First-principles data

CuGa3Zr3 (C2/m) by DFT-r2SCAN (remark: the magnetic order is undecided) => total magnetization 0.49 μB per formula unit
B2Co2HfOs (P6/mmm) by DFT-r2SCAN => total magnetization 0.00 μB per formula unit
AgAl3Ga2Ti2 (Pmmm) by DFT-r2SCAN => total magnetization 0.00 μB per formula unit
Cu2P5Si9 (Pmm2) by DFT-r2SCAN => total magnetization 0.00 μB per formula unit
EuNO2Ta (P4/mbm) by DFT-r2SCAN (remark: the magnetic order is undecided) => total magnetization 0.00 μB per formula unit
Cu3W2Cl9 (P1) by r2SCAN+rVV10 => total magnetization 0.00 μB per formula unit
Sr16Bi7PdSc7HfO48 (P-1) by r2SCANh => total magnetization 0.00 μB per formula unit
BrIZr (R-3m) by r2SCAN+rVV10 => total magnetization 0.00 μB per formula unit
O6RaRu2 (P-31m) by DFT-r2SCAN => total magnetization 0.00 μB per formula unit
H2LaOsSi (P63/mmc) by DFT-PBEsol => total magnetization 0.00 μB per formula unit
Cu2Li2MnO4 (Cmcm) by PBE+U (remark: another spin order may be lower) => total magnetization 3.00 μB per formula unit
CaO6Ru2 (P-31m) by DFT-r2SCAN => total magnetization 0.00 μB per formula unit
O6SbTaTi (Pna21) by DFT-r2SCAN => total magnetization 0.00 μB per formula unit
CoNiZn6 (I4/mmm) by DFT-r2SCAN => total magnetization 0.00 μB per formula unit
Co7Ru (Cmm2) by DFT-PBEsol (remark: another spin order may be lower) => total magnetization 10.45 μB per formula unit
pseudocubic P4Si3 (P-43m) by LAK => total magnetization 0.00 μB per formula unit
F2Hg3S2 (I213) by DFT-r2SCAN => total magnetization 0.00 μB per formula unit
ClITe (P21/m) by optB86b-vdW => total magnetization 0.00 μB per formula unit
C6H10CuLi2O11 (P-1) by r2SCAN+rVV10 => total magnetization 1.00 μB per formula unit
Fe2Pd7 (Fmmm) by DFT-PBEsol => total magnetization 8.60 μB per formula unit
AsBiNi2O6 (Cmcm) by PBE+U => total magnetization 0.00 μB per formula unit
Al2Ba2Se5 (Pbca) by DFT-r2SCAN => total magnetization 0.00 μB per formula unit
FeO4S (Pnma) by vdW-DF2 (remark: in its own antiferromagnetic order) => total magnetization 0.00 μB per formula unit
O47RuSb32 (P1) by r2SCANh => total magnetization 0.00 μB per formula unit
Na2CaCrF7 (Ima2) by PBE+U (remark: another spin order may be lower) => total magnetization 3.00 μB per formula unit
Dy4CoCd (F-43m) by DFT-r2SCAN (remark: 4f moments left out) => total magnetization 0.00 μB per formula unit
MnTe4Ti (P-3m1) by LDA (VWN) => total magnetization 2.55 μB per formula unit
AuSe3Tl (C2/c) by vdW-DF3-opt2 => total magnetization 0.00 μB per formula unit
Ca3LaMg2 (Pmc21) by DFT-r2SCAN => total magnetization 0.40 μB per formula unit
As2MgZn2 (P-3m1) by DFT-r2SCAN => total magnetization 0.00 μB per formula unit
Bi2Sb2Se3Te3 (R3m) by HSE06+D3 => total magnetization 0.00 μB per formula unit
Bi2ScSr2 (Ibam) by r2SCAN+rVV10 => total magnetization 0.00 μB per formula unit